{"compound": "Rh2CoAl", "space_group": "P4/mmm", "method": "r2SCAN", "principal EFG component V_zz at the Rh site [×10²¹ V/m²]": 2.13, "asymmetry parameter of the electric field gradient at Rh": 0.00, "principal EFG component V_zz at the Co site [×10²¹ V/m²]": 7.22, "asymmetry parameter of the electric field gradient at Co": 0.00, "magnitude of e²qQ/h at the Co site [MHz]": 73.3, "highest nuclear quadrupole resonance frequency of cobalt [MHz]": 15.7}
{"compound": "Ag2NiPO4", "space_group": "Pmn2_1", "method": "r²SCAN+U", "principal EFG component V_zz at the P site [×10²¹ V/m²]": -0.64, "asymmetry parameter of the electric field gradient at P": 0.77}
{"compound": "HoMoC2", "space_group": "Pnma", "method": "r2SCAN", "principal EFG component V_zz at the Mo site [×10²¹ V/m²]": 7.11, "asymmetry parameter of the electric field gradient at Mo": 0.74, "magnitude of e²qQ/h at the Mo site [MHz]": 3.78, "highest nuclear quadrupole resonance frequency of molybdenum [MHz]": 1.05}
{"compound": "Be2(AsO4)(OH)·2H2O", "space_group": "P2_1/c", "method": "r²SCAN+rVV10", "principal EFG component V_zz at the As site [×10²¹ V/m²]": 2.03, "asymmetry parameter of the electric field gradient at As": 0.69, "magnitude of e²qQ/h at the As site [MHz]": 15.3, "highest nuclear quadrupole resonance frequency of arsenic [MHz]": 8.23}
{"compound": "La2Pd12Sb7", "space_group": "P-3", "method": "r2SCAN", "principal EFG component V_zz at the La site [×10²¹ V/m²]": -1.57, "asymmetry parameter of the electric field gradient at La": 0.00, "magnitude of e²qQ/h at the La site [MHz]": 7.84, "highest nuclear quadrupole resonance frequency of lanthanum [MHz]": 1.68}
{"compound": "Ag6Se2ClF", "space_group": "R3", "method": "r2SCAN", "principal EFG component V_zz at the Cl site [×10²¹ V/m²]": -4.10, "asymmetry parameter of the electric field gradient at Cl": 0.00, "magnitude of e²qQ/h at the Cl site [MHz]": 8.11, "highest nuclear quadrupole resonance frequency of chlorine [MHz]": 4.05, "principal EFG component V_zz at the F site [×10²¹ V/m²]": 4.99, "asymmetry parameter of the electric field gradient at F": 0.00}
{"compound": "ε-Ag2V4O11", "space_group": "C2/m", "method": "r2SCAN", "principal EFG component V_zz at the Ag site [×10²¹ V/m²]": 6.11, "asymmetry parameter of the electric field gradient at Ag": 0.13}
{"compound": "Mg4Pd15Cu", "space_group": "P4/mmm", "method": "r2SCAN", "principal EFG component V_zz at the Cu site [×10²¹ V/m²]": -0.27, "asymmetry parameter of the electric field gradient at Cu": 0.00, "magnitude of e²qQ/h at the Cu site [MHz]": 1.43, "highest nuclear quadrupole resonance frequency of copper [MHz]": 0.713}
{"compound": "HgC10N2H8Br2", "space_group": "Cmmm", "method": "r²SCAN+rVV10", "principal EFG component V_zz at the N site [×10²¹ V/m²]": -5.33, "magnitude of e²qQ/h at the N site [MHz]": 2.63, "highest nuclear quadrupole resonance frequency of nitrogen [MHz]": 2.13, "principal EFG component V_zz at the Br site [×10²¹ V/m²]": -14.1, "asymmetry parameter of the electric field gradient at Br": 0.41}
{"compound": "La2Ir2Si", "space_group": "C2/c", "method": "r2SCAN", "principal EFG component V_zz at the La site [×10²¹ V/m²]": -16.7, "asymmetry parameter of the electric field gradient at La": 0.90, "magnitude of e²qQ/h at the La site [MHz]": 83.2, "highest nuclear quadrupole resonance frequency of lanthanum [MHz]": 16.3, "principal EFG component V_zz at the Si site [×10²¹ V/m²]": -2.04, "asymmetry parameter of the electric field gradient at Si": 0.43}
{"compound": "PbCd2MnCl8", "space_group": "P2/m", "method": "r²SCAN+U+rVV10", "principal EFG component V_zz at the Pb site [×10²¹ V/m²]": -6.96, "asymmetry parameter of the electric field gradient at Pb": 0.87, "principal EFG component V_zz at the Cd site [×10²¹ V/m²]": -1.91, "asymmetry parameter of the electric field gradient at Cd": 0.76, "principal EFG component V_zz at the Mn site [×10²¹ V/m²]": 2.33, "asymmetry parameter of the electric field gradient at Mn": 0.33}
{"compound": "C15H17ClCuN2O2", "space_group": "P-1", "method": "r²SCAN+rVV10", "principal EFG component V_zz at the Cu site [×10²¹ V/m²]": -3.52, "asymmetry parameter of the electric field gradient at Cu": 0.71, "magnitude of e²qQ/h at the Cu site [MHz]": 18.7, "highest nuclear quadrupole resonance frequency of copper [MHz]": 10.1, "principal EFG component V_zz at the Cl site [×10²¹ V/m²]": 12.0, "asymmetry parameter of the electric field gradient at Cl": 0.24}
{"compound": "Ca2SnS4", "space_group": "Ama2", "method": "r²SCAN+rVV10", "principal EFG component V_zz at the Sn site [×10²¹ V/m²]": 5.03, "asymmetry parameter of the electric field gradient at Sn": 0.79}
{"compound": "La6P3TeSe2", "space_group": "C2/m", "method": "r²SCAN+rVV10", "principal EFG component V_zz at the Te site [×10²¹ V/m²]": 0.98, "asymmetry parameter of the electric field gradient at Te": 0.99, "principal EFG component V_zz at the Se site [×10²¹ V/m²]": -0.22, "asymmetry parameter of the electric field gradient at Se": 0.79}
{"compound": "PdIrVO6", "space_group": "P-31c", "method": "r2SCAN", "principal EFG component V_zz at the V site [×10²¹ V/m²]": -1.64, "asymmetry parameter of the electric field gradient at V": 0.00, "magnitude of e²qQ/h at the V site [MHz]": 2.07, "highest nuclear quadrupole resonance frequency of vanadium [MHz]": 0.443, "principal EFG component V_zz at the O site [×10²¹ V/m²]": -10.2, "asymmetry parameter of the electric field gradient at O": 0.94}
{"compound": "La2Pt3Ge4Si", "space_group": "P-4m2", "method": "r2SCAN", "principal EFG component V_zz at the La site [×10²¹ V/m²]": -3.79, "asymmetry parameter of the electric field gradient at La": 0.59, "magnitude of e²qQ/h at the La site [MHz]": 18.9, "highest nuclear quadrupole resonance frequency of lanthanum [MHz]": 3.90, "principal EFG component V_zz at the Si site [×10²¹ V/m²]": -5.89, "asymmetry parameter of the electric field gradient at Si": 0.00}